First-principles data

PBE gives rhombohedral Ti3Mo2C5 (#166) a total magnetic moment of 0.00 μB per formula unit.